{"formula": "anatase-type ZrO2", "sg": "I41/amd", "xc": "HSE06+BSE", "binding energy of the first direct exciton [eV]": 0.517, "spectral position of the lowest-energy bright exciton [eV]": 5.301, "refractive index at 589 nm including excitonic effects": 2.149, "experimental value": "ZrO2 (phase not stated): refractive index 2.19"}
{"formula": "trigonal BaMg2FeH8(10-10) slab", "sg": "P-3m1, #164", "case": "3.9-Å-thick slab", "xc": "HSE06+BSE", "binding energy of the first direct exciton [eV]": 2.209, "spectral position of the lowest-energy bright exciton [eV]": 3.114}
{"formula": "hexagonal gadolinia", "xc": "HSE06+BSE", "remark": "doubtful", "binding energy of the first direct exciton [eV]": 0.786, "refractive index at 589 nm including excitonic effects": 2.098, "experimental value": "Gd2O3 (cubic, Ia-3): refractive index 1.96 (single crystal, at 589 nm, 298 K)"}
{"formula": "cubic nitrogen dioxide", "sg": "Im-3, #204", "case": "under 3 GPa pressure", "xc": "HSE06+BSE", "binding energy of the first direct exciton [eV]": 3.374, "spectral position of the lowest-energy bright exciton [eV]": 3.351}
{"formula": "C4H5IN2O", "sg": "P-1", "case": "-1.5% biaxial strain in the (010) plane", "xc": "HSE06+BSE", "binding energy of the first direct exciton [eV]": 1.752, "spectral position of the lowest-energy bright exciton [eV]": 3.919, "refractive index at 589 nm including excitonic effects": 1.882}
{"formula": "cubic Rb2NaAsF6", "sg": "Fm-3m, #225", "xc": "G0W0+BSE", "binding energy of the first direct exciton [eV]": 1.760, "spectral position of the lowest-energy bright exciton [eV]": 5.772, "refractive index at 589 nm including excitonic effects": 1.564}
{"formula": "cubic dipotassium molybdate", "sg": "Fd-3m, #227", "case": "lattice parameters set to Ag2MoO4 values", "xc": "HSE06+BSE", "binding energy of the first direct exciton [eV]": 3.020, "spectral position of the lowest-energy bright exciton [eV]": 3.680, "refractive index at 589 nm including excitonic effects": 1.790}
{"formula": "Cs2KSbF6", "sg": "Fm-3m", "xc": "HSE06+BSE", "binding energy of the first direct exciton [eV]": 1.524, "spectral position of the lowest-energy bright exciton [eV]": 3.981, "refractive index at 589 nm including excitonic effects": 1.718}